First-principles data

Ba₃ZnON₂ in P4/mmm
functional: r2SCAN
dω_max/dP: 7.2 cm-1/GPa
−d ln ω_max/d ln V: 0.69
minimum mode Grüneisen parameter γ_min (ω ≥ 50 cm-1): -0.4
elastic bulk modulus: 62 GPa

PbMnO(BO₃) in Pnma
functional: r2SCAN+U
dω_max/dP: -4.5 cm-1/GPa
−d ln ω_max/d ln V: -0.17
elastic bulk modulus: 49 GPa

Co2Si-type Ni₂Ge
functional: r2SCAN
dω_max/dP: 3.2 cm-1/GPa
−d ln ω_max/d ln V: 1.96
minimum mode Grüneisen parameter γ_min (ω ≥ 50 cm-1): 0.8
elastic bulk modulus: 179 GPa

BiGaO3 in P4mm
functional: r2SCAN
dω_max/dP: 3.5 cm-1/GPa
−d ln ω_max/d ln V: 0.58
minimum mode Grüneisen parameter γ_min (ω ≥ 50 cm-1): 0.22
elastic bulk modulus: 108 GPa